1. Heusler Co2ZrAl: r²SCAN energy above hull 0.0 meV/atom, cohesive energy 5.20 eV/atom, states at Fermi level 0.24 per eV per atom, unenhanced Sommerfeld coefficient 2.28 mJ/(mol K²), density 6.98 g/cm³
2. tetragonal Sr2AuZn4Ga3 (P-4m2, #115): r²SCAN energy above hull 39 meV/atom, cohesive energy 2.56 eV/atom, states at Fermi level 0.48 per eV per atom, unenhanced Sommerfeld coefficient 11.2 mJ/(mol K²), density 6.85 g/cm³, formation energy with spin-orbit coupling -0.425 eV/atom
3. monoclinic CaPd3Sb2 (C2/m, #12): r²SCAN energy above hull 38 meV/atom, cohesive energy 3.95 eV/atom, states at Fermi level 0.41 per eV per atom, unenhanced Sommerfeld coefficient 5.82 mJ/(mol K²), density 8.26 g/cm³, formation energy with spin-orbit coupling -0.699 eV/atom
4. Ba2TmCu4O8 (Cmmm): r²SCAN energy above hull 0.0 meV/atom, states at Fermi level 0.15 per eV per atom, unenhanced Sommerfeld coefficient 5.2 mJ/(mol K²), density 6.88 g/cm³, net moment without 4f moments 0.00 μB per formula unit
5. monoclinic VCrSi4 (P2, #3): r²SCAN energy above hull 23 meV/atom, cohesive energy 4.81 eV/atom, states at Fermi level 0.28 per eV per atom, unenhanced Sommerfeld coefficient 3.90 mJ/(mol K²), density 4.93 g/cm³
6. tetragonal Pd8Ga (I4/mmm, #139): r²SCAN energy above hull 45 meV/atom, cohesive energy 4.15 eV/atom, states at Fermi level 0.78 per eV per atom, unenhanced Sommerfeld coefficient 16.47 mJ/(mol K²), density 11.41 g/cm³
7. Y3Pd4Ge4 (Immm): r²SCAN energy above hull 34 meV/atom, cohesive energy 4.95 eV/atom, states at Fermi level 0.55 per eV per atom, unenhanced Sommerfeld coefficient 14.2 mJ/(mol K²), density 7.66 g/cm³
8. tetragonal SrCo2Sb2 (I4/mmm, #139): r²SCAN energy above hull 159 meV/atom, cohesive energy 3.61 eV/atom, states at Fermi level 0.45 per eV per atom, unenhanced Sommerfeld coefficient 5.25 mJ/(mol K²), density 7.05 g/cm³, formation energy with spin-orbit coupling -0.345 eV/atom